DFT results

crystal	space group	case	functional	remark	result
Cs2KAg2Br7	No. 139	-	r2SCAN+rVV10	-	luminous transmittance of a 10 nm thick film 91 %; hyperbolic spectral bandwidth Δ(ħω) 0.50 eV; absorptive part ε2 of the interband dielectric function averaged from 800 to 2500 nm 5.4
Mn3CrO8	No. 166	-	r2SCAN+U+rVV10	-	T_MFA 257 K; Weiss temperature 238 K
magnesium germanium nitride (MgGeN2)	No. 122	vacant N site (Va_{N})	HSE06	-	acceptor ionization energy (-/0) 3.26 eV; Ec − ε(-/0) 0.70 eV
Co2NiIn3	C2/m	-	HSE06	-	ΔEf 0.41 eV atom⁻¹
Ag2BiCl2F3	No. 2	Pb substitutional on Bi (Pb_{Bi})	the study of a defect (r2SCAN, against HSE06's band edges, with one trapped carrier's self-interaction removed)	-	ΔHf of the defect at EF = E_VBM + Eg/2 in its most favorable growth limit -0.26 eV
ordered TaSe1.5S0.5	No. 187	-	r2SCAN+rVV10	-	calculated band-gap energy 0.00 eV
L12-ordered CuAu3(100)/cubic MnSe(100)	-	-	r2SCAN+rVV10	this method failed a lab check: work of separation	work of separation W_sep 1.33 J/m²
BaAu2GeSe4	No. 23	-	PET-MAD-S 1.6 (machine-learned potential)	-	softest optical mode frequency at q = 0 (negative if unstable) 27.43 1/cm; isotropic average of the lattice thermal conductivity tensor at 300 K 0.836 W m-1 K-1; direction-averaged lattice contribution to the thermal conductivity at 300 K with every element isotopically pure 0.845 W m-1 K-1
orthorhombic PtGe(001)/rhombohedral Ni3S2(10-11)	-	-	r2SCAN+rVV10	-	work of separation W_sep 1.45 J/m²; shortest film–substrate distance 2.33 Å; contact potential 0.06 eV
tetragonal barium tungsten oxide	-	+3.6% shear, axes [110] and [001]	HSE06	-	calculated lowest direct band-gap energy E_dir 6.460 eV; strain-induced change in total energy 1.870 meV atom⁻¹; τ_shear 0.965 GPa
SrEr2S4	Pnma	-	r2SCAN	-	mean atomic volume 24.0 Å³ per atom
VRuIr2	No. 123	-	r2SCAN	-	Drude plasma energy ħΩ_p 6.10 eV; rms electron group velocity at EF 5.48 ×10⁵ m/s; ρ0λ product 7.67 ×10⁻¹⁶ Ω m²; smallest intraband plasma frequency 5.98 eV; plasma frequency along the direction where it is highest 6.33 eV; ρ0λ along the best axis 7.15 ×10⁻¹⁶ Ω m²